Simulation summary

GaSrBa (I4mm) / r2SCAN+rVV10 / formation energy per atom -0.31 eV per atom
LaSbTe (P4/nmm) / HSE / calculated band gap including spin-orbit coupling 0.00 eV
La2Ru2Ge (C2/c) / r²SCAN / Im ε_inter at ħω = 3 eV 18 / Im ε_inter at ħω = 5 eV 8.5
Al8WHf3 (R3m) / r²SCAN / mean Bader atomic volume of hafnium 16.6 Å^3 / mean Bader atomic volume of tungsten 24.2 Å^3 / mean Bader atomic volume of aluminum 15.4 Å^3
Ni5CoSi3 (Amm2) / BLYP / density of states within about 0.2 eV of the Fermi energy 0.476 states/eV per atom
MgLiRbS2 (I-4m2) / r²SCAN / energy separation between the two highest valence bands 0.21 eV
Mo3Fe4O14 (P4_2/mcm) / r2SCAN+U / net magnetization after relaxing the spin orientations 0.25 T / E_FM − E_min (minimum over collinear and non-collinear orders) 154 meV per magnetic atom
Al2La6GeS14 (P3), electron carriers / r2SCAN + spin-orbit coupling / Seebeck coefficient (1e+18 cm⁻³ doping, 600 K) -717 μV/K / Seebeck coefficient (1e+19 cm⁻³ doping, 600 K) -519 μV/K / Seebeck coefficient (1e+20 cm⁻³ doping, 600 K) -319 μV/K / Seebeck coefficient (1e+21 cm⁻³ doping, 600 K) -112 μV/K
Hg2MgS3 (Cmc2_1), (100) surface, terminated by HgS over MgS / r2SCAN+rVV10 / surface formation energy 0.34 J m⁻²
YbCs2Br2F2 (I4/mmm) / r2SCAN+rVV10 / basal-plane hole effective mass 43 m_0
potassium tetrafluorobromate(III) (KBrF4) (I4/mcm) / r²SCAN / square root of the c-axis mean-square displacement (MSD) of K at 298 K 0.156 Å / root-mean-square displacement of potassium perpendicular to the c axis at 298 K 0.158 Å / square root of the c-axis mean-square displacement (MSD) of Br at 298 K 0.135 Å / root-mean-square displacement of bromine perpendicular to the c axis at 298 K 0.137 Å / square root of the c-axis mean-square displacement (MSD) of F at 298 K 0.173 Å / root-mean-square displacement of fluorine perpendicular to the c axis at 298 K 0.185 Å
PtCoZr4 (I422) / r²SCAN / incompressibility 124 GPa
Pt4Pd5Ge4 (I4/m) / r²SCAN / Re(ε) at 633 nm -2.9 / optical dielectric constant (imaginary part, 633 nm) 19
ordered Sn0.4Ge0.6Te (Cm), (010) surface, film 8.5 angstroms in thickness / r²SCAN / CBM depth below vacuum 3.97 eV
InNa2AsIBr5 (P1) / r²SCAN / lowest zone-centre optic mode frequency (negative when imaginary) 20.69 cm^-1 / mean high-frequency relative permittivity 5.288 / long-wavelength refractive index n_∞ averaged over polarisation directions 2.300
Ag2CaF8 (I422) / r²SCAN / highest LO frequency of the IR-active modes 626 cm^-1
Fe5Ir3 (R-3m) / r2SCAN, with independent particles / extinction coefficient k of the film at 365 nm 3.26 / real part of the film's complex refractive index at 365 nm 2.41
TaRhSr4O8 (Cmmm), electron carriers / HSE06 + spin-orbit coupling / (PF/τ)_max (300 K) 9.0 ×10¹⁰ W/(m K² s) / (PF/τ)_max (600 K) 17 ×10¹⁰ W/(m K² s) / (PF/τ)_max (900 K) 25 ×10¹⁰ W/(m K² s)
CaSnO3 (Cmcm) / r²SCAN / electron polaron coupling constant α 1.46 / electron-polaron binding energy E_b 105 meV / electron polaron effective mass 0.46 m_0 / ⟨ħω_LO⟩ 71 meV
ordered RbBa0.5Sr0.5Sb (P-4m2) / HSE / electron effective mass 0.22 m_0
Sr2TiO(AsO4)2 (Cc) / r²SCAN / effective electron mass at 2° to the [101] direction 2.0 m_0 / effective electron mass at 7° to the [10−1] direction 7.0 m_0
GaLaBa2Se5 (Cmc2_1) / r2SCAN+rVV10 / energy above the convex hull 28 meV per atom / atomization energy per atom 4.74 eV per atom / ρ 5.34 g/cc
Au2InBi (P4/mmm), -2.25% uniaxial strain along [100], other dimensions held / GGA-PBEsol / calculated VBM–CBM gap 0.00 eV
PaRb2CsCl8 (P2/m) / r2SCAN+rVV10 / Pa–Cl nearest-neighbor distance 2.55 Å / Rb–Cl nearest-neighbor distance 3.08 Å / Cs–Cl nearest-neighbor distance 3.44 Å